Calculated properties

1. trigonal yttrium oxysulfide, Y self-interstitial, in the growth that favours it most: r2SCAN with HSE06 band edges formation energy with Fermi level at valence band top (charge +3) -3.12 eV, formation energy with Fermi level at valence band top (charge +2) -0.68 eV, formation energy with Fermi level at valence band top (charge +1) 2.03 eV, formation energy with Fermi level at valence band top (charge 0) 5.74 eV, formation energy with Fermi level at valence band top (charge -1) 9.73 eV, formation energy with Fermi level at valence band top (charge -2) 13.89 eV
2. Al7YN8 [Cm, monoclinic], Al self-interstitial, in the growth that favours it most: r2SCAN with HSE06 band edges formation energy with Fermi level at valence band top (charge +3) -3.53 eV